SrSnO3/K0.5Na0.5NbO3 on K0.5Na0.5NbO3(001) / a dielectric-dependent hybrid + spin-orbit coupling / hole barrier from SrSnO3 into K0.5Na0.5NbO3: -0.670 eV / theoretical band gap of SrSnO3: 4.605 eV / theoretical band gap of K0.5Na0.5NbO3: 3.067 eV
Si0.09375Ge0.90625/AlAs0.9375P0.0625 on GaAs(110) / HSE06 + spin-orbit coupling / hole barrier from Si0.09375Ge0.90625 into AlAs0.9375P0.0625: 1.252 eV / theoretical band gap of Si0.09375Ge0.90625: 0.745 eV / theoretical band gap of AlAs0.9375P0.0625: 1.986 eV
LaScO3/BaZrxSn1−xO3 (x = 0.5) heterojunction, strained to LaScO3 (001) / a dielectric-dependent hybrid + spin-orbit coupling / hole barrier from LaScO3 into BaZr0.5Sn0.5O3: 0.600 eV / theoretical band gap of LaScO3: 6.17 eV / theoretical band gap of BaZr0.5Sn0.5O3: 6.82 eV
SrTiO3/K0.5Ag0.5NbO3 on SrTiO3(001) / a dielectric-dependent hybrid + spin-orbit coupling / hole barrier from SrTiO3 into K0.5Ag0.5NbO3: -0.256 eV / theoretical band gap of SrTiO3: 3.447 eV / theoretical band gap of K0.5Ag0.5NbO3: 2.588 eV
CaTiO3/BaxPb1−xTiO3 (x = 0.5) heterojunction, strained to SrTiO3 (001) / a dielectric-dependent hybrid + spin-orbit coupling / hole barrier from CaTiO3 into Ba0.5Pb0.5TiO3: -0.983 eV / theoretical band gap of CaTiO3: 3.834 eV / theoretical band gap of Ba0.5Pb0.5TiO3: 2.465 eV
PbTixGe1−xO3 (x = 0.25)/LaAlxSc1−xO3 (x = 0.25) heterojunction, strained to CaZr0.75Ti0.25O3 (001) / a dielectric-dependent hybrid + spin-orbit coupling / hole barrier from PbTi0.25Ge0.75O3 into LaAl0.25Sc0.75O3: 0.915 eV / theoretical band gap of PbTi0.25Ge0.75O3: 2.429 eV / theoretical band gap of LaAl0.25Sc0.75O3: 6.298 eV
In0.125Ga0.875N/GaN on Al0.5Ga0.5N(0001) / HSE06 + spin-orbit coupling (remark: this method failed a lab check: barrier for holes) / hole barrier from In0.125Ga0.875N into GaN: 0.166 eV
AlxGa1−xN (x = 0.125)/AlxGa1−xN (x = 0.375) heterojunction, strained to AlN (0001) / HSE06 + spin-orbit coupling (remark: this method failed a lab check: barrier for holes) / hole barrier from Al0.125Ga0.875N into Al0.375Ga0.625N: 0.237 eV
SrHf0.25Sn0.75O3/Ba0.5Sr0.5TiO3 on Ba0.5Sr0.5TiO3(001) / a dielectric-dependent hybrid + spin-orbit coupling / hole barrier from SrHf0.25Sn0.75O3 into Ba0.5Sr0.5TiO3: -1.016 eV / theoretical band gap of SrHf0.25Sn0.75O3: 5.639 eV / theoretical band gap of Ba0.5Sr0.5TiO3: 3.286 eV
β-AlInxGa1−xO3 (x = 0.25)/β-Al1.25In0.5Ga0.25O3 heterojunction, strained to β-Al1.25In0.5Ga0.25O3 (001) / a dielectric-dependent hybrid + spin-orbit coupling (remark: this method failed a lab check: barrier for holes) / hole barrier from β-AlIn0.25Ga0.75O3 into β-Al1.25In0.5Ga0.25O3: 0.036 eV
ZnS0.125Se0.875/GaAs on Ge(110) / HSE06 + spin-orbit coupling / hole barrier from ZnS0.125Se0.875 into GaAs: -0.984 eV / theoretical band gap of ZnS0.125Se0.875: 2.338 eV / theoretical band gap of GaAs: 1.306 eV
SrZrO3/BaxPb1−xSnO3 (x = 0.5) heterojunction, strained to SrZrO3 (001) / a dielectric-dependent hybrid + spin-orbit coupling / hole barrier from SrZrO3 into Ba0.5Pb0.5SnO3: -0.366 eV / theoretical band gap of SrZrO3: 5.925 eV / theoretical band gap of Ba0.5Pb0.5SnO3: 3.018 eV
Ge/In0.0625Al0.8125Ga0.125As heterojunction, strained to GaAs (110) / HSE06 + spin-orbit coupling / hole barrier from Ge into In0.0625Al0.8125Ga0.125As: 1.07 eV / theoretical band gap of Ge: 0.711 eV / theoretical band gap of In0.0625Al0.8125Ga0.125As: 1.90 eV
In0.0625Al0.0625Ga0.875As0.625P0.3125Sb0.0625/Ge0.9375Sn0.0625 on Ge(110) / HSE06 + spin-orbit coupling / hole barrier from In0.0625Al0.0625Ga0.875As0.625P0.3125Sb0.0625 into Ge0.9375Sn0.0625: -0.738 eV / theoretical band gap of In0.0625Al0.0625Ga0.875As0.625P0.3125Sb0.0625: 1.421 eV / theoretical band gap of Ge0.9375Sn0.0625: 0.482 eV
Ba0.5Ca0.5Hf0.25Ti0.75O3/CaSnO3 heterojunction, strained to LSAT (001) / a dielectric-dependent hybrid + spin-orbit coupling / hole barrier from Ba0.5Ca0.5Hf0.25Ti0.75O3 into CaSnO3: 0.839 eV / theoretical band gap of Ba0.5Ca0.5Hf0.25Ti0.75O3: 3.599 eV / theoretical band gap of CaSnO3: 5.334 eV
Ge/AlAs on Ge(110) / HSE06 + spin-orbit coupling / hole barrier from Ge into AlAs: 1.257 eV / theoretical band gap of Ge: 0.716 eV / theoretical band gap of AlAs: 1.967 eV; vs measured: the interface of Ge with AlAs: valence band offset = 0.95 eV (Ge's edge is the higher)
β-(AlxGa1−x)2O3 (x = 0.125)/β-Al0.75In0.5Ga0.75O3 heterojunction, strained to β-Al0.75In0.5Ga0.75O3 (010) / a dielectric-dependent hybrid + spin-orbit coupling (remark: this method failed a lab check: barrier for holes) / hole barrier from β-Al0.25Ga1.75O3 into β-Al0.75In0.5Ga0.75O3: 0.054 eV
Hg0.25Mg0.75S0.875Te0.125/GaAs0.1875P0.375Sb0.4375 heterojunction, strained to Ge0.9375Sn0.0625 (110) / HSE06 + spin-orbit coupling / hole barrier from Hg0.25Mg0.75S0.875Te0.125 into GaAs0.1875P0.375Sb0.4375: -1.52 eV / theoretical band gap of Hg0.25Mg0.75S0.875Te0.125: 2.32 eV / theoretical band gap of GaAs0.1875P0.375Sb0.4375: 1.18 eV
Cd0.125Zn0.875O/Mg0.1875Zn0.8125O on ZnO(10−10) / HSE06 + spin-orbit coupling (remark: this method failed a lab check: barrier for holes) / hole barrier from Cd0.125Zn0.875O into Mg0.1875Zn0.8125O: 0.203 eV
Al0.6875Ga0.3125P0.625Sb0.375/AlAs heterojunction, strained to GaAs (110) / HSE06 + spin-orbit coupling / hole barrier from Al0.6875Ga0.3125P0.625Sb0.375 into AlAs: 0.588 eV / theoretical band gap of Al0.6875Ga0.3125P0.625Sb0.375: 1.33 eV / theoretical band gap of AlAs: 1.97 eV
β-(AlxGa1−x)2O3 (x = 0.125)/β-Al1.25In0.25Ga0.5O3 heterojunction, strained to β-Al1.25In0.25Ga0.5O3 (010) / a dielectric-dependent hybrid + spin-orbit coupling (remark: this method failed a lab check: barrier for holes) / hole barrier from β-Al0.25Ga1.75O3 into β-Al1.25In0.25Ga0.5O3: 0.168 eV